Calculated properties

Crystal; Space group; System; Method; Result
TmAgSi; P-62m; -; r2SCAN; bulk modulus 101 GPa
GaSSeTl; #12; -; HSE06; theoretical band gap 0.9 eV
BiLaPd2Sn; #129; -; r2SCAN; "electrons per atom (filled shells, La 5d) 2.1; band centre from the Fermi level (filled shells, La 5d) -2.17 eV; electrons per atom (filled shells, La 4f) 0.2; band centre from the Fermi level (filled shells, La 4f) -1.57 eV; electrons per atom (filled shells, Pd 4d) 9.3; band centre from the Fermi level (filled shells, Pd 4d) -3.33 eV"
NiO12P4Zn; #15; -; HSE06; sizes of the largest moments within atomic spheres (Ni) 1.75 μB
B6Sc2V; #191; -; r2SCAN; resistivity times mean free path along worst axis 25.5 ×10⁻¹⁶ Ω m²
CoMnZn; #107; -; r2SCAN; "states at the Fermi level per eV per atom of its element (Mn 3d) 0.35; states at the Fermi level per eV per atom of its element (Co 3d) 0.55; states at the Fermi level per eV per atom of its element (Zn 3d) 0.016"
Cl6GaTlU; #163; -; HSE06; sizes of the largest moments within atomic spheres (U) 1.88 μB
Ag5Al7La; #44; -; r2SCAN; "field gradient Vzz (La) -1.92 ×10²¹ V/m²; field gradient's asymmetry (La) 0.19; quadrupole coupling size (La) 9.56 MHz; highest NQR line (La) 2.04 MHz"
B2C2Ca; #140; La_Ca, growth conditions giving the lowest defect formation energy; r2SCAN with HSE06 band edges; formation energy with Fermi level in mid gap -0.33 eV
AuCa4InPb2; #166; -; r2SCAN; volume 28 Å³/atom
AgAsCa; #186; -; r2SCAN shifted to the HSE06 gap; "theoretical onset above band gap 0.04 eV; onset of direct absorption at 10 per μm 2.01 eV; direct absorption at 589 nm 13 per μm; efficiency of an ideal solar cell 0.5 μm thick by direct absorption 14.8 %"
zircon-type tantalum borate; -; temperature: 300; Boltzmann equation in r2SCAN; "mean lattice thermal conductivity at 300 K by the Boltzmann equation in r2SCAN 46.09 W/(m K); lattice thermal conductivity in its worst direction at 300 K by the Boltzmann equation in r2SCAN 43.14 W/(m K); ratio of the best direction's lattice thermal conductivity to the worst's at 300 K by the Boltzmann equation in r2SCAN 1.21; mean width of the phonons, as a share of their frequency, at 300 K by the Boltzmann equation in r2SCAN 0.65 %; share of the lattice thermal conductivity that is tunnelling between modes at 300 K by the Boltzmann equation in r2SCAN 1.00 %"